Q: What does Boltzmann equation in the hybrid HSE06 give for NdLuSc2O6 (space group Ibca)?
A: The coherence (tunnelling) conductivity normalised to total κ_L at 300 K (HSE06 + BTE) is 23.00 %, the ratio of κ_L along the most conductive direction to that along the least conductive at 300 K (Boltzmann transport, HSE06) is 1.31, the HSE06 Boltzmann-transport lattice thermal conductivity κ_l along the poorest-conducting direction at 300 K is 2.48 W/(m·K), the HSE06-BTE average phonon linewidth normalized by frequency at 300 K is 6.10 % and the κ_l,avg (HSE06, T = 300 K) is 2.89 W/(m·K).